First-principles data

compound	space group	system	functional	remark	result
non-crystalline aluminum-oxygen (40 at.% Al and 60 at.% O)	-	O_i, site-averaged	hybrid DFT (HSE06)	this method missed its lab check; a learned potential made the glass	vertical charge transition level above the VBM, charge +1 to 0 3.05 eV; vertical charge transition level below the CBM, charge +1 to 0 2.41 eV; vertical charge transition level above the VBM, charge -1 to -2 4.12 eV; vertical charge transition level below the CBM, charge -1 to -2 1.34 eV
TaSbO4	Pna21	-	DFT (r2SCAN)	-	2p orbital population per O atom (occupied states) 4.9; O 2p-band center vs. VBM (occupied states) -2.98 eV
YPdZn4	No. 216	-	DFT (r2SCAN)	-	L* (CIELAB colour) 86; a* coordinate in CIELAB color space -7; CIE b* 18; C* value in CIELAB color space 20
Sr3Co(CN)3	No. 176	electrons	HSE06 + SOC	-	maximum PF/τ at room temperature 3.8 ×10¹⁰ W/(m K² s); maximum PF/τ at 600 K 11 ×10¹⁰ W/(m K² s); maximum PF/τ at 900 K 19 ×10¹⁰ W/(m K² s)